- KLiInCl3 in P21/m: r²SCAN+rVV10 hole mass (along b) 4.0 m_e, hole mass (at 14° from a) 5.1 m_e, hole mass (at 14° from the normal to the ab plane) 24 m_e